Simulation summary

PBE+D3(BJ) predicts that Ta3VSe8 (P3m1) (remark: another spin order may be lower) has a net magnetic moment per formula unit of 1.08 μB.

r2SCAN+rVV10 predicts that NaBa3SnSb (Pmn21) has a magnetic moment per formula unit of 0.00 μB.

r2SCAN+D3(BJ) predicts that V2TeSe3 (P-3m1) (remark: another spin order may be lower) has a magnetic moment of 2.32 μB per formula unit.

r²SCAN predicts that VS2 (P63mc) (remark: other calculations of this phase find no net moment) has a total magnetic moment of 1.00 μB per formula unit.